DFT results

Compound	Symmetry	Theory	Remark	Energy of formation [eV/atom]
monoclinic K3Ag2AuF6	C2/m, no. 12	DFT-PBEsol	-	-1.74
monoclinic Ti3CN2	Cm, no. 8	DFT-PBEsol	-	-1.11
GeSi5C6	P3m1	rev-vdW-DF2	doubtful: it includes the strain energy of another functional's geometry	-0.17
L12 DyAl3	-	DFT-r2SCAN	-	-0.46